Calculated properties

| Compound | Space group | Case | Functional | Remark | Result |
|---|---|---|---|---|---|
| Cr3C2 | Pnma | - | revTPSS | - | site-resolved spin magnetic moment of Cr 0.00 Bohr magnetons; site-resolved spin magnetic moment of C 0.00 Bohr magnetons |
| ZrRhCuAl | F$\bar{4}$3m | - | r2SCAN | - | g(E$_F$) 0.64 per eV per atom |
| sulvanite copper niobium sulfide | P$\bar{4}$3m | H$_{i}$ center, Δμ at the growth limit of lowest defect ΔH$_f$ | r2SCAN with HSE06 band edges | - | E$_{form}$ at the VBM (q = +1) 0.66 eV; E$_{form}$ at the VBM (q = 0) 2.21 eV; E$_{form}$ at the VBM (q = -1) 3.96 eV |
| (11$\bar{2}$4)-oriented Ba$_2$CuAuSb$_2$ surface | P$\bar{6}$m2 | outermost layer Ba$_2$CuAuSb$_2$, subsurface Ba$_2$CuAuSb$_2$ | r2SCAN+rVV10 | - | outward displacement of the outermost Ba atoms relative to the slab centre -0.04 Å; outward displacement of the outermost Au atoms relative to the slab centre -0.34 Å; outward displacement of the outermost Cu atoms relative to the slab centre -0.59 Å |
| PbSnSe$_2$ | - | nanosheet, bilayer, one layer rotated by 180°, Pb directly above Se | LDA | - | near-Fermi-level density of states (DOS, window half-width ≈ 0.2 eV) 0.258 states/eV per atom |
| ZrTeSeS | P2$_1$/m | at T = 600 K | r2SCAN+rVV10 | - | lattice thermal conductivity along the a axis 2.3 W m⁻¹ K⁻¹; κ$_L$,b 3.4 W m⁻¹ K⁻¹; κ$_L$,c 0.70 W m⁻¹ K⁻¹ |
| BaSrCo$_2$O$_6$ | P$\bar{6}$m2 | - | SevenNet-0 (machine-learned potential) | - | relative total energy (P4/mmm phase taken as zero) -110.9 meV per atom |
| TaCoGe | F$\bar{4}$3m | - | r2SCAN | - | bulk modulus B$_0$ 206 GPa |
| Ba$_2$PdZn$_3$Ge$_4$ | P$\bar{4}$m2 | - | r2SCAN | - | ρλ product along the least favorable axis 47.3 ×10⁻¹⁶ Ω m² |
| InF$_3$ (indium(III) fluoride) | R$\bar{3}$c | Zn$_{In}$ center | r2SCAN with HSE06 band edges | further charges may be stable | number of unpaired electrons in the 0 charge state 1; number of unpaired electrons in the -1 charge state 0.00 |
| kononovite (NaMg(SO$_4$)F) | - | - | r2SCAN | - | V/N 11.4 Å^3/atom |
| CsAgS3 | C2/c | +2% biaxial strain in the (001) plane | GW (G0W0@PBEsol) | - | theoretical band gap 2.86 eV |
| HfTa$_6$Mo$_2$ | C2/m | - | r2SCAN | metallic, and in good metals electrons carry most of the heat | Pugh's ratio B/G 2.68; speed of longitudinal sound waves 4.43 km/s; sound velocity v$_T$ (shear mode) 2.21 km/s; average sound speed v$_{avg}$ 2.48 km/s; Debye temperature (Θ$_D$) 283 K; minimal lattice thermal conductivity (k$_{min}$) 0.72 W m⁻¹ K⁻¹ |
| ZnIn$_2$SnAs$_4$ | I$\bar{4}$2m | - | HISS+SOC | - | theoretical smallest direct gap 0.673 eV |
| TiPt5Si | P4/mmm | - | r2SCAN | - | EFG tensor eigenvalue V$_{zz}$ for Ti 0.43 ×10²¹ V/m²; asymmetry parameter η of the Ti EFG tensor 0.00; modulus of the titanium nuclear quadrupole coupling e²Qq/h 2.57 MHz; highest-frequency Ti NQR line 0.550 MHz; asymmetry parameter η of the Si EFG tensor 0.00 |
| P21/c MoO2(10-1) on P42/mnm Bi2MgO6(101) | - | - | r2SCAN+rVV10 with HSE06 band edges | this method failed a lab check: a barrier's change between two metals on one substrate | n-type Schottky barrier height -1.05 eV; p-type Schottky barrier height 2.11 eV |